Computed values

According to HSE06+BSE, BaMoO4 in I41/a (at 16 GPa) has a lowest direct exciton binding energy of 1.714 eV, a lowest bright exciton energy of 4.046 eV and a refractive index at λ = 589 nm from the Bethe–Salpeter equation of 2.057. According to r2SCAN, Nb₄Ag₂O₁₁ in Cc, monoclinic has a formation energy from the elements of -2.42 eV atom⁻¹. At the r2SCAN level, ZnHo₂BaO₅ in Pnma, orthorhombic shows a conduction-band density-of-states effective mass of 0.89 m₀, an effective conduction band density of states (300 K) of 2.1e+19 cm⁻³, a spacing of the two lowest CBs of 0.00 eV, an effective hole mass of 1.1 m₀, a hole density-of-states effective mass of 1.8 m₀ and a valence-band effective DOS at 300 K of 5.9e+19 cm⁻³. According to r2SCAN, Hf3ZrO8 in P-1 has an upper limit of the phonon spectrum of 803 cm-1, a highest Γ-point LO phonon wavenumber of 803 cm-1, an arithmetic mean of the phonon frequencies of 370 cm-1, a Debye temp. (from avg. phonon frequency) of 710 K, a largest phonon band gap of 0 cm-1 and a zero-point energy (ZPE) of 68.9 meV/atom. According to r2SCAN with the coupling to phonons, Nb₂ZrC₃ in P-3m1, trigonal has a r2SCAN Sommerfeld coefficient of 6.80 mJ/(mol K²). According to r2SCAN, CoWP₂ in P6₃/mmc, hexagonal has a S11 + S12 at 0 K of 2.49 1/TPa, an elastic compliance S13 at 0 K of -0.86 1/TPa and an elastic compliance S33 at 0 K of 2.95 1/TPa. At the PBEsol level, LaCuIrP2 in I-4m2 shows a formation energy from the elements of -0.85 eV atom⁻¹. According to PBEsol+D3(BJ), ordered In₀.₅Ga₀.₅Sb in Cm, monoclinic has a V/N of 30.4 Å^3/atom. According to r2SCAN, niobium tin carbide MAX phase has a V/N of 15.9 Å^3/atom. At the r2SCAN+U level, K₂Mn(SeO₄)₂·2H₂O in P-1, triclinic shows a heat capacity per unit mass at constant volume and 298 K of 0.696 J g⁻¹ K⁻¹. At the r2SCAN level, BaMg₃P₄O₁₄ in P2₁/c, monoclinic (at T = 600 K) shows a median mean free path of heat-carrying phonons of 16 nm, a median speed of heat-carrying phonons of 3.4 km s⁻¹ and a median phonon lifetime (heat-carrying modes) of 4.6 ps. According to r2SCAN, Mg2Pt3As in R-3m has a Pt–As nearest-neighbor distance of 2.50 angstrom and a Mg–Pt nearest-neighbor distance of 2.88 angstrom.